DFT results

DFT (r2SCAN) gives Mg2Pd3O8 [C2/m] (at 300 kelvin) a median speed (heat carriers along the best direction) of 3.1 km/s and a median lifetime (heat carriers along the best direction) of 28 ps.
r2SCAN+rVV10 gives K4Ru2OCl10 [I4/mmm] (at 300 K) a median speed (heat carriers) of 1.8 km/s.
DFT (r2SCAN) predicts that Cu3VO6 [Cmc21] (at 300 K) has a median speed (heat carriers along the best direction) of 2.0 km/s.
DFT (r2SCAN) predicts that stillwellite-type BaBPO5 (at 600 kelvin) has a median speed (heat carriers along the worst direction) of 2.1 km/s and a median lifetime (heat carriers along the worst direction) of 4.2 ps.
DFT (r2SCAN) predicts that Cu3CdTi4O12 [Im-3] (at 300 kelvin) has a median speed (heat carriers) of 2.8 km/s.
DFT (r2SCAN) gives Ti5Al2C3 MAX phase (at 600 kelvin) a median speed (heat carriers along the best direction) of 2.7 km/s and a median lifetime (heat carriers along the best direction) of 5.1 ps.
r2SCAN+rVV10 gives Nb3Te4 [P6_3/m] (at 300 kelvin) a median speed (heat carriers along the best direction) of 1.7 km/s and a median lifetime (heat carriers along the best direction) of 13 ps.
DFT (r2SCAN) predicts that MgB2O4 [C2/c] (at 600 K) has a median speed (heat carriers along the worst direction) of 3.4 km/s and a median lifetime (heat carriers along the worst direction) of 2.4 ps.